Simulation summary

## HfPo2 (P-3m1)
r2SCAN+rVV10 results
N(E_F) with SOC: 0.41 per eV per atom

## calcium cobalt iridium germanide (Ca2CoIr3Ge4) (P-4m2)
r²SCAN results
N(E_F) with SOC: 0.43 per eV per atom

## intermetallic Ba2Ga3Bi2 (C2/m)
r2SCAN+rVV10 results
N(E_F) with SOC: 0.35 per eV per atom

## intermetallic TaMn3 (P3m1)
r²SCAN results
N(E_F) with SOC: 0.63 per eV per atom
cohesive energy per atom with spin-orbit coupling (SOC): 4.35 eV atom⁻¹

## nickel platinum germanide (NiPt2Ge4) (R-3m)
r²SCAN results
N(E_F) with SOC: 0.35 per eV per atom

## Heusler ScNi2Sn (Fm-3m)
r²SCAN results
N(E_F) with SOC: 0.57 per eV per atom

## titanium tantalum gallium carbide (Ti2TaGaC2) (P63/mmc)
r²SCAN results
N(E_F) with SOC: 0.33 per eV per atom

## Ba2GeBiAs (P21/m)
r2SCAN+rVV10 results
N(E_F) with SOC: 0.15 per eV per atom

## ZrTaNi (Fmmm)
r²SCAN results
N(E_F) with SOC: 0.77 per eV per atom
cohesive energy per atom with spin-orbit coupling (SOC): 6.15 eV atom⁻¹

## intermetallic Ti3Rh12Sn (P4/mmm)
r²SCAN results
N(E_F) with SOC: 0.85 per eV per atom

## hafnium niobium carbide (Hf2Nb2C3) (C2/m)
r²SCAN results
N(E_F) with SOC: 0.30 per eV per atom
cohesive energy per atom with spin-orbit coupling (SOC): 7.65 eV atom⁻¹

## intermetallic Zr2Au3Al5 (Cmc21)
r²SCAN results
N(E_F) with SOC: 0.27 per eV per atom